Simulation summary

With r2SCAN+rVV10, we obtain for PuSr2KBr8 (P2/m, No. 10) a nearest neighbours (Pu–Br) of 2.86 Å, a nearest neighbours (Sr–Br) of 2.98 Å and a nearest neighbours (K–Br) of 3.11 Å.
Calculations on PbCdSb2 (I-42d, No. 122) (on the lattice of CdSnSb2) with TM yield a calculated band gap of 0.0 eV.
With r2SCAN+rVV10, we obtain for La3ScS6 (P21/m) an electrons per atom (filled shells, La 5d) of 1.7, an electrons per atom (filled shells, La 4f) of 0.2, a band centre from the valence band top (filled shells, La 4f) of -1.48 eV, an electrons per atom (filled shells, Sc 3d) of 1.5, an electrons per atom (filled shells, S 3p) of 4.7 and a band centre from the valence band top (filled shells, S 3p) of -1.99 eV.
Calculations on fcc Pb with r²SCAN yield a states at the Fermi level per eV per atom of its element (Pb 6s) of 0.056 and a states at the Fermi level per eV per atom of its element (Pb 6p) of 0.42.
With r²SCAN, we obtain for MnLiSe2 (Pnnm, No. 58) a largest atomic moment of 3.88 μB, a magnetisation of 0.61 T and a lead of parallel spins over the best other order of 30 meV per magnetic atom.
With r²SCAN, we obtain for Y6C2PTe3 (C2/m, No. 12) a field gradient Vzz (C) of 0.10 ×10²¹ V/m², a field gradient's asymmetry (C) of 0.36, a field gradient Vzz (P) of 0.55 ×10²¹ V/m² and a field gradient's asymmetry (P) of 0.24.
With HSE, we obtain for CaKRbH4 (I4mm, No. 107) a bulk modulus of 19 GPa.
Calculations on TiCuAl2 (P4/mmm) with r²SCAN yield an interband ε2 (0.5 eV) of 27, an interband ε2 (0.75 eV) of 23, an interband ε2 (1 eV) of 23, an interband ε2 (1.25 eV) of 22, an interband ε2 (1.5 eV) of 17 and an interband ε2 (2 eV) of 15.
With r²SCAN, we obtain for CaPt4Ge12 (Im-3) a plasma frequency of 3.49 eV, a rms Fermi velocity of 4.30 ×10⁵ m/s and a resistivity times mean free path of 19.3 ×10⁻¹⁶ Ω m².
Calculations on KHTeOF4 (P21, No. 4) with r²SCAN yield a hole mass (along a) of 3.8 m_e and a hole mass (along b) of 27 m_e.
Calculations on NaRbCsP (P-3m1, No. 164) with r2SCAN+rVV10 yield an energy above hull of 1 meV/atom, a cohesive energy of 1.95 eV/atom and a density of 3.21 g/cm³.
With r²SCAN, we obtain for BaAg2SnS2Se2 (C2) a volume of 27 Å³/atom.
Calculations on L21 GaNi2Sc (110) (4.2 Å film) with PET-OMat-S (machine-learned potential) yield a surface energy of 1.1 J/m2.
Calculations on Cd4SSeTe2 (P3m1, No. 156) with Stillinger-Weber (force field) yield a bulk modulus of 48 GPa.
Calculations on Ge2SnSSe2 (C2, No. 5) (C2 order with 56% unlike pairs) with GGA-PBEsol (remark: doubtful: it relaxed to a cell whose proportions differ from the given one's by over 8%) yield a volume of 23 Å³/atom.
With PET-MAD-S 1.6 (machine-learned potential), we obtain for Zr2WTaC4 (R-3m, No. 166) a shear modulus (Hill average) of 151.5 GPa, a Young's modulus (Hill average) of 377.1 GPa, an elastic constant C11 of 437.3 GPa, an elastic constant C12 of 140.4 GPa, an elastic constant C13 of 160.9 GPa and an elastic constant C33 of 412.7 GPa.